Simulation summary

Formula; Space group; Case; Theory; Result
ZrTi12Sn3O32; C2, monoclinic; (011) surface plane; DFT (r2SCAN); surface energy 1.18 J/m2
TiTa2Nb3; C2/m; -; DFT (r2SCAN); "interband ε2 (0.5 eV) 175; interband ε2 (0.75 eV) 54; interband ε2 (1 eV) 28; interband ε2 (1.25 eV) 18; interband ε2 (1.5 eV) 14; interband ε2 (2 eV) 11"